With r2SCAN, we obtain for InPd$_2$Sc$_2$ (P4/mbm) a formation energy from the elements of -0.87 eV atom⁻¹.
Calculations on an Au atom occupying a Zn lattice site in IGZO (InGaZnO$_4$) (R3m) (1-in-4 replacement) with mBEEF (remark: doubtful: it includes the strain energy of another functional's geometry) yield a substitution energy of 5.10 eV.
With r2SCAN, we obtain for a randomly mixed alloy of GeSn (36.7% Sn) (Fd$\bar{3}$m) an enthalpy of mixing of 54.5 meV per atom, a regular solution parameter Ω of 0.235 eV per shared site, a density of 5.49 g/cm3 and a V/V$_{Vegard}$ − 1 of 0.4 %.
Calculations on Ba2PtAg3In4 (P-4m2) with r2SCAN yield a Re(ε) at 633 nm of -11 and an imaginary permittivity ε″ at 633 nm of 11.
With r2SCAN+D3(BJ), we obtain for RbKAuAs (P21/m) an atomic volume of 30.2 Å3/atom.
With r2SCAN, we obtain for ordered Mg$_2$Sn$_{0.5}$Si$_{0.5}$ (P4/mmm) a B/G ratio of 1.21, a speed of sound (longitudinal) of 6.13 km/s, a shear wave velocity of 3.85 km/s, an average speed of sound of 4.24 km/s, a Debye temperature (Θ$_D$) of 441 K and an amorphous limit of the lattice thermal conductivity of 0.94 W/m·K. Measurements on Mg2Sn0.5Si0.5 (alloy, Fm-3m) find a Debye temperature of 262 K (polycrystal, calorimetric, Sb-doped; from T3 term counting one oscillator per formula unit, low-temperature heat capacity).
Calculations on Nb$_{12}$Li$_7$O$_{24}$ (P$\bar{1}$) with r2SCAN yield a DOS(E$_F$) of 0.14 per eV per atom.
With r2SCAN, we obtain for Ga$_6$Mg$_2$Ge (Immm) a Re(ε) at 633 nm of -42 and an imaginary permittivity ε″ at 633 nm of 29.
With r2SCAN, we obtain for sodium hydrogen selenate (NaHSeO$_4$) (P2$_1$/c) a shear modulus G of 15.6 GPa, a Young's modulus of 39.6 GPa, a transverse contraction ratio of 0.27, a density of 3.07 g/cm3, a bulk modulus of 28.2 GPa and an elastic anisotropy index Aᵁ of 0.45.
Calculations on a Mg monovacancy in TiMg$_3$BaN$_4$ (Cm) (2a (0.37, 0, 0.19), allowed μ$_i$ giving the lowest defect ΔH$_f$) with r2SCAN with HSE06 band edges (remark: further charges may be stable) yield an E$_f$(q = -2, E$_F$ = E$_{VBM}$) of 6.77 eV.
With r2SCAN+rVV10, we obtain for C$_3$H$_9$HgI$_3$S (P2$_1$/c) an atomic volume of 16.9 Å3/atom.
Calculations on CoMn$_2$Mo (Fm$\bar{3}$m) with r2SCAN yield a Re(ε) at 633 nm of 4.7 and an imaginary permittivity ε″ at 633 nm of 33.
With r2SCAN with HSE06 band edges, we obtain for Cl on O's site in PbTi2O6 (C2/m) (site 4i at 0.35 0 0.89, in equilibrium with the phases into which the crystal would decompose) (remark: further charges may be stable) an E$_f$(q = 0, E$_F$ = E$_{VBM}$) of 2.04 eV.
With r2SCAN, we obtain for Al$_2$AuSc$_2$ (P4/mbm) a Sc 3d partial density of states at the Fermi level per eV per Sc atom of 1.10, an Au 5d partial density of states at the Fermi level per eV per Au atom of 0.090 and an Al 3p partial density of states at the Fermi level per eV per Al atom of 0.23.
Calculations on AlAg$_2$KF$_6$ (Fm$\bar{3}$m) with HSE12s yield a calculated energy band gap of 5.09 eV.
Calculations on PbZn5S4Te2 (R3) with HSE06 yield an atomic volume of 25.0 Å3/atom.